DFT results

Be₂Tl₃NaCl₈ [P3̄m1] / r²SCAN+rVV10 shifted to the HSE06 gap / photon energy hν at the 1 per micron onset of direct absorption 5.29 eV / computed E_onset − Eg 0.00 eV / photon energy hν at the 10 per micron onset of direct absorption 5.56 eV / direct contribution to the absorption coefficient at 589 nm 0.00 per μm / photovoltaic efficiency limit of a 0.5 μm film from direct optical transitions 0.0 %
Cu₂TlRbCl₄ [I222] / r²SCAN shifted to the HSE06 gap with spin–orbit coupling / photon energy hν at the 1 per micron onset of direct absorption 3.92 eV / computed E_onset − Eg 0.43 eV / photon energy hν at the 10 per micron onset of direct absorption 4.22 eV / direct contribution to the absorption coefficient at 589 nm 0.00 per μm / photovoltaic efficiency limit of a 0.5 μm film from direct optical transitions 0.4 %
CuLiNaBr₃ [P2₁/m] / r²SCAN shifted to the HSE06 gap / photon energy hν at the 1 per micron onset of direct absorption 3.68 eV / computed E_onset − Eg 0.33 eV / photon energy hν at the 10 per micron onset of direct absorption 5.63 eV / direct contribution to the absorption coefficient at 589 nm 0.00 per μm / photovoltaic efficiency limit of a 0.5 μm film from direct optical transitions 1.1 %
NiLi₄Si₂O₇ [P1] / r²SCAN+U shifted to the HSE06 gap / photon energy hν at the 1 per micron onset of direct absorption 4.78 eV / computed E_onset − Eg 0.07 eV / photon energy hν at the 10 per micron onset of direct absorption 5.73 eV / direct contribution to the absorption coefficient at 589 nm 0.00 per μm / photovoltaic efficiency limit of a 0.5 μm film from direct optical transitions 0.0 %
LiCaCrF6 [P-31c] / r²SCAN+U shifted to the HSE06 gap / photon energy hν at the 1 per micron onset of direct absorption 6.14 eV / computed E_onset − Eg 0.09 eV / photon energy hν at the 10 per micron onset of direct absorption 8.54 eV / direct contribution to the absorption coefficient at 589 nm 0.00 per μm / photovoltaic efficiency limit of a 0.5 μm film from direct optical transitions 0.0 %
CaPrO(BO3) [Pnma] / r²SCAN shifted to the HSE06 gap (remark: 4f levels left out) / photon energy hν at the 1 per micron onset of direct absorption 5.90 eV / computed E_onset − Eg 0.38 eV / photon energy hν at the 10 per micron onset of direct absorption 7.05 eV / direct contribution to the absorption coefficient at 589 nm 0.00 per μm / photovoltaic efficiency limit of a 0.5 μm film from direct optical transitions 0.0 %
CuH2C10O4F12 [P-1] / r²SCAN+rVV10 shifted to the HSE06 gap / photon energy hν at the 1 per micron onset of direct absorption 4.33 eV / computed E_onset − Eg 0.55 eV / photon energy hν at the 10 per micron onset of direct absorption 4.64 eV / direct contribution to the absorption coefficient at 589 nm 0.00 per μm / photovoltaic efficiency limit of a 0.5 μm film from direct optical transitions 0.0 %
ZrCaCsF₇ [Cmcm] / r²SCAN shifted to the HSE06 gap / photon energy hν at the 1 per micron onset of direct absorption 8.93 eV / computed E_onset − Eg 0.52 eV / photon energy hν at the 10 per micron onset of direct absorption 9.26 eV / direct contribution to the absorption coefficient at 589 nm 0.00 per μm / photovoltaic efficiency limit of a 0.5 μm film from direct optical transitions 0.0 %
ErGdRb₂S₄ [P3̄m1] / r²SCAN+rVV10 shifted to the HSE06 gap (remark: 4f levels left out) / photon energy hν at the 1 per micron onset of direct absorption 3.68 eV / computed E_onset − Eg 0.43 eV / photon energy hν at the 10 per micron onset of direct absorption 3.90 eV / direct contribution to the absorption coefficient at 589 nm 0.00 per μm / photovoltaic efficiency limit of a 0.5 μm film from direct optical transitions 1.1 %
Mg₂CaCs₃Br₉ [P3̄m1] / r²SCAN+rVV10 shifted to the HSE06 gap / photon energy hν at the 1 per micron onset of direct absorption 5.10 eV / computed E_onset − Eg 0.35 eV / photon energy hν at the 10 per micron onset of direct absorption 6.15 eV / direct contribution to the absorption coefficient at 589 nm 0.00 per μm / photovoltaic efficiency limit of a 0.5 μm film from direct optical transitions 0.0 %
Ca₂BaCs₃H₉ [P3̄m1] / r²SCAN shifted to the HSE06 gap / photon energy hν at the 1 per micron onset of direct absorption 3.78 eV / computed E_onset − Eg 0.02 eV / photon energy hν at the 10 per micron onset of direct absorption 4.29 eV / direct contribution to the absorption coefficient at 589 nm 0.00 per μm / photovoltaic efficiency limit of a 0.5 μm film from direct optical transitions 0.3 %
Pt₃Sr₂O₈ [C2/m] / r²SCAN shifted to the HSE06 gap / photon energy hν at the 1 per micron onset of direct absorption 3.02 eV / computed E_onset − Eg 0.18 eV / photon energy hν at the 10 per micron onset of direct absorption 4.07 eV / direct contribution to the absorption coefficient at 589 nm 0.00 per μm / photovoltaic efficiency limit of a 0.5 μm film from direct optical transitions 4.0 %